EuIrTlH6 in F-43m by DFT-r2SCAN → electron density-of-states effective mass 0.61 m₀, conduction band effective density of states Nc at 300 K 1.2e+19 cm⁻³, energy of the next same-spin conduction band above the lowest conduction band 2.34 eV, ΔE from CBM to opposite-spin CBM 0.18 eV, VB1–VB2 splitting in the spin channel of the VBM 0.00 eV, separation of the valence-band edges of the two spin channels 1.36 eV
CsScP2Se4S3 in C2 by r²SCAN+rVV10 → hole effective mass at 2° from [101] 1.2 m₀, effective hole mass parallel to b 2.0 m₀, hole effective mass at 14° from [10−1] 5.2 m₀